First-principles data

When cubic Mg2Ge is calculated with r2SCAN, the frequency of the highest polar LO mode is 270 cm^-1.
When ZnBa3Si2 [P2_1/c] is calculated with r2SCAN, the frequency of the highest polar LO mode is 387 cm^-1.
We ran r2SCAN on zircon-type HoPO4 and found that its frequency of the highest polar LO mode is 1189 cm^-1.
When TaZnO3F [P-1] is calculated with r2SCAN, the frequency of the highest polar LO mode is 1015 cm^-1.
We ran r2SCAN on KBO2 [R-3c] and found that its frequency of the highest polar LO mode is 1513 cm^-1.
When CrLiS2 [P-3m1] is calculated with r²SCAN and PBEsol+U, the frequency of the highest polar LO mode is 424 cm^-1.
We ran r²SCAN and r²SCAN+rVV10 on PdTeI2 [P-1] and found that its frequency of the highest polar LO mode is 205 cm^-1.
When KCu2VS4 [Ama2] is calculated with r2SCAN, the frequency of the highest polar LO mode is 497 cm^-1.